[r2SCAN+D3(BJ)] Sn₄SeS₃Te₄ (space group Cm): unit cell volume = 681.8 Å³, number of formula units Z = 2, volume per atom = 28.41 Å³
[DFT-PBEsol] Na₂InBiBr₆ (space group R3): volume of the conventional unit cell (hexagonal axes) = 996.3 Å³, number of formula units Z = 3
[MACE-MPA-0 (machine-learned potential)] Ti₃Ir₂NiAl₃ (space group P6̄2m): cell volume (Z = 1) = 133.4 Å³
[DFT-PBE] CrCoPt₂ (space group P4/mmm): cell volume V (Z = 1) = 55.32 Å³, volume per atom = 13.83 Å³
[PET-OMAD-S (machine-learned potential)] Ti₃Pb (space group P6₃/mmc): volume of the conventional unit cell = 143.4 Å³, number of formula units Z = 2
[r2SCAN+U] Tl₂NiGeO₅ (space group P2₁): volume of the conventional unit cell = 514.4 Å³, number of formula units Z = 4, volume per atom = 14.29 Å³
[DFT-r2SCAN] Rb₃Se₂S (space group P6̄2m): unit-cell volume (Z = 2) = 453.5 Å³
[r2SCAN+rVV10] YSCl (space group Pmmn): unit-cell volume (6 atoms) = 158.9 Å³
[SCAN] Ta2Sb (space group P63/mmc): volume of the conventional unit cell (6 atoms) = 111.3 Å³, volume per atom = 18.56 Å³
[DFT-HSE06] Na₄AlGaF₁₀ (space group C2/m): volume of the unit cell = 410.6 Å³, number of formula units Z = 2
[DFT (LDA)] Zr₃SiO₈ (space group Pmm2): unit cell volume = 124.3 Å³, number of atoms in the cell = 12, volume per atom = 10.35 Å³
[HSE12s] ZrHf₂N (space group P4/nmm): cell volume V = 139.9 Å³, number of formula units Z = 2
[DFT-r2SCAN] Sr₂Mg₃S₅ (space group C2/m): volume of the conventional unit cell = 877.2 Å³, number of atoms in the cell = 40
[TM] Ba₂Y₂O₅ (space group P4/mmm): unit-cell volume = 161.0 Å³, number of atoms in the cell = 9
[DFT-HSE06] RbCu3Se2 (space group P-3m1): unit-cell volume = 173.9 Å³, number of atoms in the cell = 6
[optB86b-vdW] Pd₂PbBi₄ (space group I4/mmm): unit cell volume = 357.4 Å³, number of formula units Z = 2
[DFT-r2SCAN] strontium pyrotantalate (Sr₂Ta₂O₇) (space group Pnnm): cell volume (22 atoms) = 317.7 Å³
[r2SCANh] BaAl2O4 (space group P-31m): cell volume V = 201.6 Å³, number of atoms in the cell = 14, volume per atom = 14.40 Å³
[DFT-r2SCAN] W₃MoGeSi₇ (space group Pm): conventional cell volume = 163.5 Å³, number of formula units Z = 1, volume per atom = 13.63 Å³
[DFT-r2SCAN] V₃AgS₆ (space group R3̄): unit cell volume (hexagonal axes) = 548.1 Å³, number of formula units Z = 3
[DFT (LDA)] TaSeS (space group P63mc): unit cell volume = 114.7 Å³, number of formula units Z = 2
[DFT-PBEsol] Pb₄ZnCuO₆ (space group C2/m): cell volume = 363.0 Å³, number of atoms in the cell = 24
[r2SCAN+U] trirutile iron tellurate: unit cell volume (Z = 2) = 194.6 Å³
[r2SCAN+rVV10] Hg₃Ga₂S₂Br₄ (space group Pnnm): conventional cell volume (22 atoms) = 619.3 Å³, volume per atom = 28.15 Å³
[SOGGA] Zr₃Zn₂In (space group P4/mmm): unit cell volume = 112.6 Å³, number of atoms in the cell = 6, volume per atom = 18.77 Å³
[DFT-r2SCAN] La₃Co₄Si₄Cl (space group I4̄m2): unit cell volume (24 atoms) = 458.4 Å³
[DFT-r2SCAN] PuRuB2 (space group Pnma): cell volume V = 199.8 Å³, number of formula units Z = 4, volume per atom = 12.49 Å³
[DFT-r2SCAN] WZ indium(III) arsenide: unit cell volume (4 atoms) = 114.0 Å³
[DFT-HSE06] Sc2Cu2GeSn (space group P3m1): unit cell volume = 107.1 Å³, number of formula units Z = 1
[DFT (LDA)] TaWS3Te (space group P3m1): unit-cell volume (6 atoms) = 114.7 Å³, volume per atom = 19.11 Å³
[LAK] AgRuGa (space group Pmmm): unit cell volume (3 atoms) = 58.33 Å³, volume per atom = 19.44 Å³
[DFT-PBEsol] FeNiB₂ (space group Amm2): cell volume = 62.08 Å³, number of atoms in the cell = 8